Computed values

Rb2Nb2P2S11 (space group P2_1/m) by r2SCAN+rVV10 => energy separation between the two highest valence bands 0.00 eV